Computed values

Ba2MgMoO6 (Fm-3m), electrons
functional: r2SCAN with spin–orbit coupling
Seebeck coefficient at room temperature and a carrier concentration of 1e+18 cm⁻³: -626 μV/K
Seebeck coefficient at room temperature and a carrier concentration of 1e+19 cm⁻³: -428 μV/K
Seebeck coefficient at room temperature and a carrier concentration of 1e+20 cm⁻³: -236 μV/K
Seebeck coefficient at room temperature and a carrier concentration of 1e+21 cm⁻³: -84 μV/K

Ca3Te2S (#164), electrons
functional: r2SCAN with spin–orbit coupling
Seebeck coefficient at room temperature and a carrier concentration of 1e+18 cm⁻³: -495 μV/K
Seebeck coefficient at room temperature and a carrier concentration of 1e+19 cm⁻³: -299 μV/K
Seebeck coefficient at room temperature and a carrier concentration of 1e+20 cm⁻³: -124 μV/K
Seebeck coefficient at room temperature and a carrier concentration of 1e+21 cm⁻³: -32 μV/K

BaNiN3 (#12), holes
functional: HSE06 with spin–orbit coupling
Seebeck coefficient at room temperature and a carrier concentration of 1e+18 cm⁻³: 663 μV/K
Seebeck coefficient at room temperature and a carrier concentration of 1e+19 cm⁻³: 465 μV/K
Seebeck coefficient at room temperature and a carrier concentration of 1e+20 cm⁻³: 272 μV/K
Seebeck coefficient at room temperature and a carrier concentration of 1e+21 cm⁻³: 104 μV/K

Sr2Mg3H10 (#12), electrons
functional: r2SCAN with spin–orbit coupling
Seebeck coefficient at room temperature and a carrier concentration of 1e+18 cm⁻³: -514 μV/K
Seebeck coefficient at room temperature and a carrier concentration of 1e+19 cm⁻³: -319 μV/K
Seebeck coefficient at room temperature and a carrier concentration of 1e+20 cm⁻³: -137 μV/K
Seebeck coefficient at room temperature and a carrier concentration of 1e+21 cm⁻³: -38 μV/K

K2UGeO6 (#84), holes
functional: r2SCAN with spin–orbit coupling
Seebeck coefficient at room temperature and a carrier concentration of 1e+18 cm⁻³: 658 μV/K
Seebeck coefficient at room temperature and a carrier concentration of 1e+19 cm⁻³: 460 μV/K
Seebeck coefficient at room temperature and a carrier concentration of 1e+20 cm⁻³: 266 μV/K
Seebeck coefficient at room temperature and a carrier concentration of 1e+21 cm⁻³: 102 μV/K

α-calcium pyrophosphate, holes
functional: HSE06 with spin–orbit coupling
remark: The holes are so heavy that they may hop rather than move in bands, which the calculation assumes
Seebeck coefficient at room temperature and a carrier concentration of 1e+18 cm⁻³: 764 μV/K
Seebeck coefficient at room temperature and a carrier concentration of 1e+19 cm⁻³: 565 μV/K
Seebeck coefficient at room temperature and a carrier concentration of 1e+20 cm⁻³: 367 μV/K
Seebeck coefficient at room temperature and a carrier concentration of 1e+21 cm⁻³: 165 μV/K

Ba3In(BO3)3 (R-3), electrons
functional: HSE06 with spin–orbit coupling
Seebeck coefficient at room temperature and a carrier concentration of 1e+18 cm⁻³: -432 μV/K
Seebeck coefficient at room temperature and a carrier concentration of 1e+19 cm⁻³: -239 μV/K
Seebeck coefficient at room temperature and a carrier concentration of 1e+20 cm⁻³: -84 μV/K
Seebeck coefficient at room temperature and a carrier concentration of 1e+21 cm⁻³: -14 μV/K

CdSeO4·H2O (#14), holes
functional: r2SCAN with spin–orbit coupling
Seebeck coefficient at room temperature and a carrier concentration of 1e+18 cm⁻³: 635 μV/K
Seebeck coefficient at room temperature and a carrier concentration of 1e+19 cm⁻³: 437 μV/K
Seebeck coefficient at room temperature and a carrier concentration of 1e+20 cm⁻³: 243 μV/K
Seebeck coefficient at room temperature and a carrier concentration of 1e+21 cm⁻³: 76 μV/K